Calculations on Mg1 Pb3 S2 Se2 (Cm) with PET-OMAD-S (machine-learned potential) yield a volume of the unit cell of 399.6 Å³ and a number of atoms in the cell of 16.
Calculations on C2 Nb1 W1 (Imm2) with r2SCAN yield a volume of the unit cell (8 atoms) of 87.74 Å³ and a volume per atom of 10.97 Å³.
Calculations on Ag1 Cs1 Se2 Zn1 (Cmme) with MACE-MPA-0 (machine-learned potential) yield a volume of the unit cell (Z = 4) of 616.1 Å³ and a volume per atom of 30.81 Å³.
Calculations on C15 CaAl₂ (Fd3̄m) with PET-MAD-S 1.6 (machine-learned potential) yield a volume of the unit cell of 511.2 Å³ and a number of atoms in the cell of 24.
With PBE, we obtain for Ag2 Br1 Cl3 Na2 (Pmm2) a volume of the unit cell (8 atoms) of 188.4 Å³.
Calculations on LaBeB3O7 (Pc) with r2SCAN yield a volume of the unit cell (24 atoms) of 203.5 Å³ and a volume per atom of 8.480 Å³.
With LDA, we obtain for CdHgZn2Te4 (Cm) a volume of the unit cell (16 atoms) of 480.7 Å³.
Calculations on BaNdFe2O5 (Pmma) with PBE+U yield a volume of the unit cell (18 atoms) of 251.5 Å³ and a volume per atom of 13.97 Å³.
With r2SCAN, we obtain for ordered AlP₀.₅Sb₀.₅ (Pmc2₁) a volume of the unit cell (8 atoms) of 197.0 Å³.
With r2SCAN, we obtain for Ac1 Mo6 Se8 (R3̄) a volume of the unit cell (hexagonal axes, Z = 3) of 982.3 Å³.
Calculations on Mo1 Ni4 Pt5 (P4/mmm) with r2SCAN yield a volume of the unit cell of 135.2 Å³ and a number of formula units Z of 1.
With PBE+U, we obtain for Co1 F4 Pb1 (I4/mcm) a volume of the unit cell (24 atoms) of 372.0 Å³.
With r2SCAN, we obtain for OsSi2 (Cmce) a volume of the unit cell (Z = 16) of 677.8 Å³.
Calculations on B3 N4 Sc1 (Pmm2) with PBE+D3(BJ) yield a volume of the unit cell (Z = 1) of 80.02 Å³ and a volume per atom of 10.00 Å³.
Calculations on C2 N4 Ta5 Ti1 (Cm) with PET-OMat-S (machine-learned potential) yield a volume of the unit cell of 279.0 Å³, a number of atoms in the cell of 24 and a volume per atom of 11.62 Å³.
With r2SCAN+SOC, we obtain for Pd1 Zr1 (P4/nmm) a volume of the unit cell of 74.78 Å³ and a number of formula units Z of 2.
With r2SCAN, we obtain for Al3 B4 N8 Sc1 (Pm) a volume of the unit cell of 139.7 Å³ and a number of formula units Z of 1.
With PET-OMat-S+D3(BJ) (machine-learned potential), we obtain for Cd4S3Se (R3m) a volume of the unit cell (hexagonal axes) of 624.8 Å³, a number of formula units Z of 3 and a volume per atom of 26.03 Å³.
With Stillinger-Weber (force field), we obtain for Cd8 S1 Se1 Te6 (Pmm2) a volume of the unit cell of 510.2 Å³, a number of formula units Z of 1 and a volume per atom of 31.89 Å³.
With r2SCAN, we obtain for Ba4 Mg3 Si4 Sr1 (Pm) a volume of the unit cell (12 atoms) of 361.0 Å³.
Calculations on UTi4N4 (I4/m) with r2SCAN yield a volume of the unit cell (Z = 2) of 209.9 Å³.
With r2SCAN, we obtain for Ge2 K1 O6 Sc1 (C2/c) a volume of the unit cell of 527.2 Å³ and a number of atoms in the cell of 40.
Calculations on Be1 Hf1 O3 (R3̄c) with r2SCAN yield a volume of the unit cell (hexagonal axes) of 313.5 Å³ and a number of atoms in the cell of 30.
With SevenNet-l3i5 (machine-learned potential), we obtain for B2 MnAu (Pm-3m) a volume of the unit cell (2 atoms) of 33.65 Å³.